| formula | space group | functional | result |
|---|---|---|---|
| monoclinic Ag₄In₂SbAsSe₈ | #8 | DFT-r2SCAN | volume of the unit cell (Z = 2) 891.6 Å³; volume per atom 27.86 Å³ |
| orthorhombic NiPd₇Cu₂ | #38 | MACE-MPA-0 (machine-learned potential) | unit cell volume (20 atoms) 288.1 Å³; volume per atom 14.41 Å³ |
| Ni | Fm-3m | BLYP | volume of the conventional unit cell (4 atoms) 44.87 Å³ |
| tetragonal CsV₂S₂F | #123 | DFT-r2SCAN | cell volume (Z = 1) 127.2 Å³ |
| orthorhombic TiGeSi | #43 | DFT-r2SCAN | unit cell volume 357.1 Å³; number of formula units Z 8 |
| RuNiSi3 | I4mm | DFT-PBE | volume of the conventional unit cell 126.8 Å³; number of formula units Z 2; volume per atom 12.68 Å³ |
| zinc-blende indium bismuthide | - | DFT (LDA) | unit cell volume (Z = 4) 291.1 Å³ |
| LiMgPdSn-type MnFeCoSi | - | DFT-r2SCAN | unit cell volume (Z = 4) 180.0 Å³; volume per atom 11.25 Å³ |
| WMoS2Te2 | P-6m2 | r2SCAN+rVV10 | unit-cell volume (6 atoms) 129.1 Å³ |
| orthorhombic LuIrGe | #62 | DFT-r2SCAN | unit cell volume 213.2 Å³; number of atoms in the cell 12 |
| orthorhombic Ge₂ZrHfO₆ | #38 | MACE-MPA-0 (machine-learned potential) | volume of the unit cell 290.8 Å³; number of formula units Z 2 |
| tetragonal Ag₂HgSnSe₄ | #121 | DFT-r2SCAN | volume of the unit cell (16 atoms) 451.1 Å³ |
| trigonal Cs₃Cu₂CdBr₉ | #164 | r2SCAN+rVV10 | volume of the unit cell (15 atoms) 439.6 Å³ |
| tetragonal SrScAg₅ | #119 | PET-OMat-S (machine-learned potential) | unit cell volume (Z = 2) 306.4 Å³; volume per atom 21.88 Å³ |
| B1 hafnium mononitride | - | DFT-PBEsol | unit cell volume (8 atoms) 90.93 Å³ |
| tetragonal NaSrHfNbO₆ | #131 | DFT-r2SCAN | cell volume V (20 atoms) 262.3 Å³; volume per atom 13.12 Å³ |
| Ga8P7As | P3m1 | GFN1-xTB (tight binding) | volume of the unit cell 363.0 Å³; number of atoms in the cell 16 |
| monoclinic Zn₇Be₇Se₁₀S₄ | #9 | DFT-r2SCAN | unit cell volume 2115 Å³; number of formula units Z 4; volume per atom 18.88 Å³ |
| Sr4AgScTe2O12 | P-1 | DFT-r2SCAN | cell volume 543.2 Å³; number of atoms in the cell 40 |
| Mg4AgZn | I422 | DFT-r2SCAN | unit cell volume 238.7 Å³; number of atoms in the cell 12 |
| ErPt2 | Fd-3m | DFT-PBEsol | cell volume (24 atoms) 431.0 Å³; volume per atom 17.96 Å³ |
| Zr2CoGe2 | C2/m | DFT-r2SCAN | unit cell volume (Z = 4) 338.0 Å³ |
| orthorhombic Ba₂ZnCd₃Ge₄ | #21 | PET-MAD-S 1.6 (machine-learned potential) | cell volume V 484.0 Å³; number of atoms in the cell 20 |
| orthorhombic ZnPt(CN)₂ | #63 | DFT-PBEsol | volume of the conventional unit cell (Z = 4) 380.2 Å³ |